When quartz-structured GeO2(0001) with a Ru(0001) overlayer is calculated with r2SCAN+rVV10 (remark: this method failed a lab check: a work of adhesion's change between two substrates), the work of separation is 1.55 J/m², the metal–substrate work of adhesion W_a (not exceeding 2σ_metal) is 1.55 J/m² and the θ_c is 121 °.

When a CoAl(110) [Pm-3m]/GaAs(110) [F-43m] stack is calculated with r2SCAN+rVV10 (remark: this method failed a lab check: work of separation), the work of separation is 1.94 J/m².

We ran r2SCAN+rVV10 on Si2N2O(010) with an Ag(111) overlayer (remark: this method failed its lab check) and found that its work of separation is 1.24 J/m², its metal–substrate work of adhesion W_a (not exceeding 2σ_metal) is 1.24 J/m² and its θ_c is 90 °.

When a Pt(111) [Fm-3m]/V2AlC(0001) [P6_3/mmc] stack, lattice match 2 is calculated with r2SCAN+rVV10, the work of separation is 6.03 J/m², the shortest film–substrate distance is 2.35 angstrom and the CPD is 0.958 eV.

When Fm-3m Au(100) on P-1 HfZrO4(110) [baddeleyite (110)] is calculated with r2SCAN+rVV10 (remark: this method failed a lab check: work of separation), the work of separation is 1.00 J/m².

When a Bi2Te2Se(0001) [R-3m]/Na3As(0001) [P6_3/mmc] stack is calculated with r2SCAN+rVV10, the work of separation is 0.440 J/m², the shortest film–substrate distance is 3.20 angstrom and the interface dipole is 1.62 eV.

When I4/mmm In(101) on Pnnm PtGe2(110), fit 2 is calculated with r2SCAN+rVV10, the work of separation is 1.23 J/m², the shortest film–substrate distance is 2.72 angstrom and the CPD is -0.505 eV.

When P-6m2 NbN(10-10) on Pnma Nb2C(100), fit 4 is calculated with r2SCAN+rVV10, the work of separation is 3.80 J/m², the shortest film–substrate distance is 1.99 angstrom and the CPD is 1.91 eV.

We ran r2SCAN+rVV10 on a GaAs(110) [F-43m]/ZnGa2O4(110) [Fd-3m] stack and found that its work of separation is 1.15 J/m², its shortest film–substrate distance is 1.93 angstrom and its interface dipole is -0.03 eV.

We ran r2SCAN+rVV10 on Fdd2 Ag2O3(110) on P-62m CaAgAs(10-10) and found that its work of separation is 4.01 J/m², its shortest film–substrate distance is 1.75 angstrom and its interface dipole is 2.74 eV.

We ran r2SCAN+rVV10 on a HfGeO4(112) [I4_1/a]/KTbS2(0001) [R-3m] stack and found that its work of separation is 0.36 J/m², its shortest film–substrate distance is 2.60 angstrom and its interface dipole is 3.43 eV.

When a Lu2O3(100) [Ia-3]/SrGd2O4(001) [Pnma] stack is calculated with r2SCAN+rVV10, the work of separation is 1.84 J/m², the shortest film–substrate distance is 2.05 angstrom and the interface dipole is -0.51 eV.

We ran r2SCAN+rVV10 on a V2AlC(0001) [P6_3/mmc]/TeO2(101) [P4_12_12] stack (remark: this method failed a lab check: work of separation) and found that its work of separation is 4.16 J/m².

We ran r2SCAN+rVV10 on R-3m MgAl2Se4(0001) on P42/m La2Pd2O5(100) and found that its work of separation is 0.327 J/m², its shortest film–substrate distance is 3.00 angstrom and its interface dipole is -0.0188 eV.

When a LaCuOS(102) [P4/nmm]/CuGaSe2(110) [I-42d] stack is calculated with r2SCAN+rVV10, the work of separation is 0.831 J/m², the shortest film–substrate distance is 1.89 angstrom and the interface dipole is -1.02 eV.

When a PrMg2(111) [Fd-3m]/La2GeI2(0001) [R-3m] stack is calculated with r2SCAN+rVV10 (remark: this method failed a lab check: work of separation), the work of separation is 0.55 J/m².

When a Ca5P3O12F(10-11) [P6_3/m]/SnS(100) [Pnma] stack is calculated with r2SCAN+rVV10, the work of separation is 0.38 J/m², the shortest film–substrate distance is 2.24 angstrom and the interface dipole is -0.43 eV.

When a Li(100) [Im-3m]/Nb3Au(100) [Pm-3n] stack is calculated with r2SCAN+rVV10, the work of separation is 2.23 J/m², the shortest film–substrate distance is 2.56 angstrom and the CPD is -1.48 eV.

When Na2O(110) with a Cu(111) overlayer is calculated with r2SCAN+rVV10 (remark: this method failed a lab check: a work of adhesion's change between two substrates), the work of separation is 1.05 J/m², the metal–substrate work of adhesion W_a (not exceeding 2σ_metal) is 1.05 J/m² and the θ_c is 116 °.

When a MgPd(100) [Pm-3m]/CrSb(10-10) [P6_3/mmc] stack is calculated with r2SCAN+rVV10, the work of separation is 2.64 J/m², the shortest film–substrate distance is 2.59 angstrom and the CPD is -0.44 eV.

When a KTbS2(0001) [R-3m]/Ge(100) [Fd-3m] stack, lattice match 2 is calculated with r2SCAN+rVV10, the work of separation is 0.395 J/m², the shortest film–substrate distance is 3.41 angstrom and the interface dipole is -3.09 eV.

We ran r2SCAN+rVV10 on P6/mmm YCu5(0001) on P-3c1 Mg4Nb2O9(0001) (remark: this method failed a lab check: work of separation) and found that its work of separation is 1.52 J/m².

We ran r2SCAN+rVV10 on a Ta2N(10-10) [P-31m]/BaSb2O6(10-11) [P-31m] stack (remark: this method failed a lab check: work of separation) and found that its work of separation is 3.49 J/m².

When a HgCdTe2(100) [P-4m2] [zincblende (110)]/K2PtS2(001) [Immm] stack is calculated with r2SCAN+rVV10, the work of separation is 0.29 J/m², the shortest film–substrate distance is 3.36 angstrom and the interface dipole is 2.13 eV.

We ran r2SCAN+rVV10 on I-43d Sc4C3(100) on I41/a CaMoO4(001) and found that its work of separation is 1.67 J/m², its shortest film–substrate distance is 1.98 angstrom and its interface dipole is -0.648 eV.

We ran r2SCAN+rVV10 on a MgAl2Se4(0001) [R-3m]/Cu2HgSiSe4(010) [Pmn2_1] stack and found that its work of separation is 0.24 J/m², its shortest film–substrate distance is 3.58 angstrom and its interface dipole is -0.04 eV.

When a ScAlN2(100) [Pmc2_1] [wurtzite (11-20)]/MoSe2(0001) [P6_3/mmc] stack is calculated with r2SCAN+rVV10, the work of separation is 0.552 J/m², the shortest film–substrate distance is 3.02 angstrom and the interface dipole is -0.833 eV.

We ran r2SCAN+rVV10 on a Pb2ZrTiO6(110) [I4mm] [perovskite (100)]/BN(100) [F-43m] stack and found that its work of separation is 2.87 J/m², its shortest film–substrate distance is 1.38 angstrom and its interface dipole is -1.15 eV.

When P41212 SiO2(001) on P42/nmc ZrO2(100), fit 3 is calculated with r2SCAN+rVV10, the work of separation is 2.51 J/m², the shortest film–substrate distance is 1.64 angstrom and the interface dipole is 3.22 eV.

We ran r2SCAN+rVV10 on P63/m PrBr3(10-10) on R-3m RbTmS2(10-14) and found that its work of separation is 0.328 J/m², its shortest film–substrate distance is 2.87 angstrom and its interface dipole is 1.34 eV.

We ran r2SCAN+rVV10 on a TiAl3(001) [I4/mmm]/ThSe(100) [Fm-3m] stack and found that its work of separation is 1.80 J/m², its shortest film–substrate distance is 2.45 angstrom and its CPD is 1.76 eV.

When P63/mmc MoS2(0001) on R-3c IrF3(01-12) is calculated with r2SCAN+rVV10, the work of separation is 0.321 J/m², the shortest film–substrate distance is 2.76 angstrom and the interface dipole is -1.25 eV.